Calculations on C₈H₄N₄S₂ (P2₁/c, no. 14) with r2SCAN+rVV10 yield an energy above hull of 298 meV/atom, a cohesive energy of 5.19 eV/atom and a density of 1.76 g/cm³.
With HSE06+BSE, we obtain for BaLaFeHfO6 (I-4) (remark: not the ground state; doubtful) a binding energy of the lowest direct exciton of 0.659 eV, an energy of the lowest bright exciton of 3.565 eV, an onset of strong absorption (10 per μm) of 3.650 eV, a reflectance at 589 nm of 13.63 % and a refractive index at 589 nm of 2.171.
Calculations on intermetallic LaNiPdAl (R3m, no. 160) with r2SCAN meta-GGA yield a resistivity times mean free path along worst axis of 20.0 ×10⁻¹⁶ Ω m².
With r2SCAN meta-GGA, we obtain for the (100) surface of Ba2Ga2SiO7 (P21) (ending in half a plane of Ba over O, from the bulk band edges) a surface electron affinity of -1.1 eV.
With r2SCAN meta-GGA, we obtain for Cs₄Hf₃O₇(O₂) (P1̄, no. 2) a net magnetic moment of 0.0 μB/atom.
With HSE06 hybrid DFT, we obtain for Ag vacancy in Ag2BeSnS4 (I-4) (site 2a at 0 0 0) a transition level above valence band (0/-1) of 0.12 eV and a transition level below conduction band (0/-1) of 1.96 eV.
Calculations on fluorite-type PtAl2 (Fm-3m) with r2SCAN meta-GGA yield a phonon energy below which half of the resistivity at 77 K lies of 10 meV.
Calculations on the strontium ruthenium carbide SrRu₂C₂ (Fddd, no. 70) with r2SCAN meta-GGA yield an elastic constant (C11) of 256 GPa, an elastic constant (C12) of 165 GPa, an elastic constant (C13) of 166 GPa, an elastic constant (C22) of 318 GPa, an elastic constant (C23) of 113 GPa and an elastic constant (C33) of 286 GPa.
With r2SCAN meta-GGA, we obtain for Zr substituting for Sc (next to 10 Al and 3 Cu) in Sc2PdCuAl4 (Amm2) (1 in 8) a substitution energy of 0.1 eV.
With PBEsol+U, we obtain for a (112̄0) slab of SrCoAsO₆ (P312, no. 149) (4.9 Å thick layer) a largest spin moment on one atom of 1.300 μB.
Calculations on intermetallic Ru₂CuAl (P4/mmm, no. 123) with PBEsol+DMFT yield a largest lasting moment of a d shell in the paramagnet of 0.203 μB, a largest instantaneous moment of a d shell of 1.489 μB and a mass enhancement of the quasiparticles of 1.254.
Calculations on intermetallic Mg₆InGa₆ (Immm, no. 71) with r2SCAN meta-GGA yield a colour CIELAB (L*) of 93, a colour CIELAB (a*) of 1, a colour CIELAB (b*) of 1 and a colour CIELAB (C*) of 2.
Calculations on the thallium plutonium bromide Tl₃Pu₂Br₈ (C2/m, no. 12) with r2SCAN+rVV10 yield a magnetisation of 0.27 T and a spin polarisation at Fermi level of 100 %.
Calculations on K₂Fe(HPO₄)(H₂PO₄)F₂ (P2₁, no. 4) with r2SCAN+U yield a volume of 12 Å³/atom.
Calculations on RbSiHSe₃ (C2/m, no. 12) with r2SCAN+rVV10 yield a field gradient Vzz (Rb) of 1.85 ×10²¹ V/m², a field gradient's asymmetry (Rb) of 0.85, a quadrupole coupling size (Rb) of 5.97 MHz, a highest NQR line (Rb) of 3.33 MHz, a field gradient Vzz (Si) of -2.11 ×10²¹ V/m² and a field gradient's asymmetry (Si) of 0.71.
Calculations on the lanthanum yttrium chloride La₂YCl₃ (C2/m, no. 12) with HSE06+D3(BJ) yield a volume of 29 Å³/atom.
With r2SCAN+rVV10, we obtain for the lead copper bromide Pb₂Cu₂Br₇ (C2/m, no. 12) an electron mass (along [10−1]) of 3.5 m_e, an electron mass (along b) of 16 m_e and an electron mass (at 19° from [101]) of 16 m_e.
Calculations on the scandium nickel iridium boride ScNi₂IrB (P4/mmm, no. 123) with r2SCAN meta-GGA yield a states at the Fermi level per eV per atom of its element (Sc 3d) of 0.20, a states at the Fermi level per eV per atom of its element (Ni 3d) of 0.46, a states at the Fermi level per eV per atom of its element (Ir 5d) of 0.32 and a states at the Fermi level per eV per atom of its element (B 2p) of 0.25.
With r2SCAN meta-GGA, we obtain for Pd12PtSb3 (P4/mmm) a plasma frequency of 2.38 eV, a rms Fermi velocity of 3.56 ×10⁵ m/s, a resistivity times mean free path of 32.5 ×10⁻¹⁶ Ω m², a lowest plasma frequency of 2.04 eV, a highest plasma frequency of 2.54 eV and a resistivity times mean free path along best axis of 28.5 ×10⁻¹⁶ Ω m².
With r2SCAN meta-GGA, we obtain for intermetallic Ba₃SrCa₂ (P4/mmm, no. 123) a bulk modulus of 10 GPa.
With r2SCAN meta-GGA, we obtain for intermetallic WRhPdPt (P4mm, no. 99) an electrons per atom (filled shells, Pt 5d) of 8.9 and a band centre from the Fermi level (filled shells, Pt 5d) of -4.00 eV.
With r2SCAN+rVV10, we obtain for the interface between Ag(001) and TiO₂(100) (rutile structure) a spacing of 2.21 Å.
With DFT (PBEsol), we obtain for GaAl5N6 (P31m) a bulk modulus of 199 GPa.
With r2SCAN meta-GGA, we obtain for intermetallic Ba₄PdZn₃ (Pmm2, no. 25) a reflectance (450 nm) of 35 %, a reflectance (550 nm) of 55 %, a reflectance (633 nm) of 60 % and a reflectance (650 nm) of 61 %.